Calculated properties

DFT (PBEsol) run on Hg2 Pb1 S3 (P3m1) (remark: doubtful: two programs disagree under PBEsol) finished: unit-cell volume = 169.3 Å³, number of atoms in the cell = 6
revPBE run on LiMgPO4 (Pnma) finished: cell volume V (28 atoms) = 299.3 Å³
DFT (LDA) run on Ga1 Te1 (Cm) finished: volume of the unit cell (8 atoms) = 233.8 Å³
DFT (r2SCAN) run on La1 Rh1 Sn1 (P-62m) finished: conventional cell volume = 207.3 Å³, number of atoms in the cell = 9
DFT (r2SCAN) run on Mo1 Ni1 Pd4 (P2/m) finished: volume of the conventional unit cell (6 atoms) = 85.44 Å³
rSCAN run on hcp Au (P63/mmc) finished: cell volume V (2 atoms) = 35.14 Å³
PBEsol+D3 run on ordered PbHgSe₁.₅Te₀.₅ (R3m) finished: unit cell volume (hexagonal axes, 24 atoms) = 806.4 Å³, volume per atom = 33.60 Å³
DFT (PBEsol) run on Co1 Mn8 (I4/mmm) (remark: not the ground state; doubtful) finished: cell volume (18 atoms) = 185.2 Å³
r²SCAN+rVV10 run on Ac3 La1 Na4 Te8 (R-3m) finished: cell volume (hexagonal axes, Z = 3) = 1717 Å³
r²SCANh run on YbTe (Fm-3m) finished: volume of the unit cell (8 atoms) = 254.2 Å³, volume per atom = 31.78 Å³
optPBE-vdW run on Co1 Ir1 Sc4 (P4/mmm) finished: unit cell volume (6 atoms) = 118.0 Å³
r²SCAN+rVV10 run on C₂H₄N₆O₂ (C2/c) finished: unit cell volume = 1061 Å³, number of atoms in the cell = 112